compound & space group & functional & total magnetic moment per formula unit [μB] \\
\hline
Ti$_{2}$V$_{3}$C$_{4}$ & C2/m & r²SCAN & 0.00 \\
BaTiSe$_{3}$ (barium titanium selenide) & Pnma & r²SCAN & 0.00 \\